{"compound": "C12H10Cl2N2", "space_group": "P-1", "method": "r²SCAN+rVV10", "elastic constant (C11) [GPa]": 18.5, "elastic constant (C12) [GPa]": 8.7, "elastic constant (C13) [GPa]": 10.3, "elastic constant (C22) [GPa]": 17.6, "elastic constant (C23) [GPa]": 6.0, "elastic constant (C33) [GPa]": 35.3}
{"compound": "Th2Al", "space_group": "I4/mcm", "method": "r2SCAN", "elastic constant (C11) [GPa]": 106, "elastic constant (C12) [GPa]": 44.5, "elastic constant (C13) [GPa]": 62.0, "elastic constant (C33) [GPa]": 78.5, "elastic constant (C44) [GPa]": 40.5, "elastic constant (C66) [GPa]": 40.7}
{"compound": "BaNbVO6", "space_group": "P3", "method": "r2SCAN", "elastic constant (C15) [GPa]": 19.6}
{"compound": "La3Al5O12", "space_group": "Ia-3d", "method": "r2SCAN", "elastic constant (C11) [GPa]": 308, "elastic constant (C12) [GPa]": 104, "elastic constant (C44) [GPa]": 90.2}
{"compound": "Zr5NbC5", "space_group": "C2/m", "method": "r2SCAN", "elastic constant (C44) [GPa]": 136, "elastic constant (C55) [GPa]": 148, "elastic constant (C66) [GPa]": 135, "elastic constant (C15) [GPa]": -3.1, "elastic constant (C25) [GPa]": 1.7, "elastic constant (C35) [GPa]": 2.1}
{"compound": "Zr5Au4Al", "space_group": "P4/mmm", "method": "r2SCAN", "elastic constant (C11) [GPa]": 132, "elastic constant (C12) [GPa]": 101, "elastic constant (C13) [GPa]": 115, "elastic constant (C33) [GPa]": 189, "elastic constant (C44) [GPa]": 76.0, "elastic constant (C66) [GPa]": 37.5}
{"compound": "LiMnFeF6", "space_group": "P321", "method": "r²SCAN+U", "elastic constant (C11) [GPa]": 127, "elastic constant (C12) [GPa]": 52.6, "elastic constant (C13) [GPa]": 66.9, "elastic constant (C33) [GPa]": 124, "elastic constant (C44) [GPa]": 51.4, "elastic constant (C14) [GPa]": -6.4}
{"compound": "K2SnO3", "space_group": "Pnma", "method": "r2SCAN", "elastic constant (C11) [GPa]": 153, "elastic constant (C12) [GPa]": 15.5, "elastic constant (C13) [GPa]": 35.6, "elastic constant (C22) [GPa]": 87.2, "elastic constant (C23) [GPa]": 35.3, "elastic constant (C33) [GPa]": 69.7}
{"compound": "NbRhPt4", "space_group": "C2/m", "method": "r2SCAN", "elastic constant (C11) [GPa]": 427, "elastic constant (C12) [GPa]": 199, "elastic constant (C13) [GPa]": 188, "elastic constant (C22) [GPa]": 416, "elastic constant (C23) [GPa]": 188, "elastic constant (C33) [GPa]": 455}
{"compound": "SmRhIn2", "space_group": "Cmcm", "method": "r2SCAN", "elastic constant (C44) [GPa]": 46.4, "elastic constant (C55) [GPa]": 68.3, "elastic constant (C66) [GPa]": 16.6}
{"compound": "Sc4CoNi2Ir", "space_group": "R-3m", "method": "r2SCAN", "elastic constant (C11) [GPa]": 209, "elastic constant (C12) [GPa]": 78.7, "elastic constant (C13) [GPa]": 75.2, "elastic constant (C33) [GPa]": 209, "elastic constant (C44) [GPa]": 62.8, "elastic constant (C14) [GPa]": -3.1}
{"compound": "Sc3MnPt4", "space_group": "P4/mmm", "method": "r2SCAN", "elastic constant (C11) [GPa]": 188, "elastic constant (C12) [GPa]": 138, "elastic constant (C13) [GPa]": 142, "elastic constant (C33) [GPa]": 169, "elastic constant (C44) [GPa]": 61.7, "elastic constant (C66) [GPa]": 69.7}
{"compound": "RhF4", "space_group": "P2_1/c", "method": "r²SCAN+rVV10", "elastic constant (C11) [GPa]": 51.5, "elastic constant (C12) [GPa]": 19.7, "elastic constant (C13) [GPa]": 32.6, "elastic constant (C22) [GPa]": 73.1, "elastic constant (C23) [GPa]": 42.9, "elastic constant (C33) [GPa]": 91.8}
{"compound": "Y6Si2SeS3", "space_group": "C2/m", "method": "r2SCAN", "elastic constant (C11) [GPa]": 182, "elastic constant (C12) [GPa]": 31.1, "elastic constant (C13) [GPa]": 31.3, "elastic constant (C22) [GPa]": 147, "elastic constant (C23) [GPa]": 65.0, "elastic constant (C33) [GPa]": 145}
{"compound": "Ti3Si", "space_group": "I-4", "method": "r2SCAN", "elastic constant (C16) [GPa]": 12.4}
{"compound": "BaNb3O7N", "space_group": "Cm", "method": "r2SCAN", "elastic constant (C44) [GPa]": 50.8, "elastic constant (C55) [GPa]": 22.2, "elastic constant (C66) [GPa]": 39.2, "elastic constant (C15) [GPa]": -0.1, "elastic constant (C25) [GPa]": 2.4, "elastic constant (C35) [GPa]": 0.9}
{"compound": "HfZrAg3", "space_group": "P4/nmm", "method": "r2SCAN", "elastic constant (C11) [GPa]": 154, "elastic constant (C12) [GPa]": 119, "elastic constant (C13) [GPa]": 99.3, "elastic constant (C33) [GPa]": 174, "elastic constant (C44) [GPa]": 66.4, "elastic constant (C66) [GPa]": 97.8}
{"compound": "SrPtAu2In", "space_group": "Imm2", "method": "r2SCAN", "elastic constant (C44) [GPa]": 17.2, "elastic constant (C55) [GPa]": 22.7, "elastic constant (C66) [GPa]": 21.5}
{"compound": "C12H32Br2CoO10", "space_group": "P-1", "method": "r²SCAN+rVV10", "elastic constant (C45) [GPa]": 0.9, "elastic constant (C46) [GPa]": 0.0, "elastic constant (C56) [GPa]": 1.2}
{"compound": "Ba2Ni2As2N", "space_group": "C2/m", "method": "r2SCAN", "elastic constant (C11) [GPa]": 128, "elastic constant (C12) [GPa]": 38.5, "elastic constant (C13) [GPa]": 36.3, "elastic constant (C22) [GPa]": 125, "elastic constant (C23) [GPa]": 41.0, "elastic constant (C33) [GPa]": 82.3}
{"compound": "PdVO4", "space_group": "I4_1md", "method": "r²SCAN+U and HSE06", "elastic constant (C11) [GPa]": 463, "elastic constant (C12) [GPa]": 36.2, "elastic constant (C13) [GPa]": 188, "elastic constant (C33) [GPa]": 476, "elastic constant (C44) [GPa]": 120, "elastic constant (C66) [GPa]": 31.5}
{"compound": "BaB2S6", "space_group": "Cmce", "method": "r2SCAN", "elastic constant (C44) [GPa]": 4.5, "elastic constant (C55) [GPa]": 7.6, "elastic constant (C66) [GPa]": 49.3}
{"compound": "SrCF", "space_group": "C2/m", "method": "r2SCAN", "elastic constant (C44) [GPa]": 11.6, "elastic constant (C55) [GPa]": 38.8, "elastic constant (C66) [GPa]": 24.4, "elastic constant (C15) [GPa]": -11.1, "elastic constant (C25) [GPa]": -2.3, "elastic constant (C35) [GPa]": -10.0}
{"compound": "Ag2Te4O11", "space_group": "P-1", "method": "r2SCAN", "elastic constant (C45) [GPa]": -15.1, "elastic constant (C46) [GPa]": 3.3, "elastic constant (C56) [GPa]": 1.2}
{"compound": "AlCrMoO6", "space_group": "P4_2nm", "method": "r²SCAN+U", "elastic constant (C11) [GPa]": 308, "elastic constant (C12) [GPa]": 209, "elastic constant (C13) [GPa]": 140, "elastic constant (C33) [GPa]": 477, "elastic constant (C44) [GPa]": 126, "elastic constant (C66) [GPa]": 227}
{"compound": "Ba3CuRu2O9", "space_group": "C2/m", "method": "r2SCAN", "elastic constant (C11) [GPa]": 226, "elastic constant (C12) [GPa]": 93.3, "elastic constant (C13) [GPa]": 80.6, "elastic constant (C22) [GPa]": 287, "elastic constant (C23) [GPa]": 89.8, "elastic constant (C33) [GPa]": 270}
{"compound": "SrAlSiN3", "space_group": "P2_1", "method": "r2SCAN", "elastic constant (C11) [GPa]": 310, "elastic constant (C12) [GPa]": 70.1, "elastic constant (C13) [GPa]": 128, "elastic constant (C22) [GPa]": 372, "elastic constant (C23) [GPa]": 89.9, "elastic constant (C33) [GPa]": 289}
{"compound": "ZrIn2", "space_group": "Cmmm", "method": "r2SCAN", "elastic constant (C11) [GPa]": 148, "elastic constant (C12) [GPa]": 57.3, "elastic constant (C13) [GPa]": 67.9, "elastic constant (C22) [GPa]": 144, "elastic constant (C23) [GPa]": 62.9, "elastic constant (C33) [GPa]": 143}
{"compound": "C10H12Cu2N10O2", "space_group": "P2_1/c", "method": "r²SCAN+rVV10", "elastic constant (C46) [GPa]": -4.3}
{"compound": "Cu2BeGeS4", "space_group": "I-42m", "method": "r2SCAN", "elastic constant (C11) [GPa]": 124, "elastic constant (C12) [GPa]": 70.3, "elastic constant (C13) [GPa]": 70.1, "elastic constant (C33) [GPa]": 131, "elastic constant (C44) [GPa]": 58.6, "elastic constant (C66) [GPa]": 58.7}
{"compound": "Fe3Ni", "space_group": "Cmmm", "method": "r2SCAN", "elastic constant (C11) [GPa]": 179, "elastic constant (C12) [GPa]": 168, "elastic constant (C13) [GPa]": 186, "elastic constant (C22) [GPa]": 286, "elastic constant (C23) [GPa]": 97.3, "elastic constant (C33) [GPa]": 297}
{"compound": "C16H22O14P4Pr2", "space_group": "P-1", "method": "r²SCAN+rVV10", "elastic constant (C44) [GPa]": 23.5, "elastic constant (C55) [GPa]": 11.6, "elastic constant (C66) [GPa]": 18.0, "elastic constant (C14) [GPa]": 4.7, "elastic constant (C15) [GPa]": -3.8, "elastic constant (C16) [GPa]": -1.2}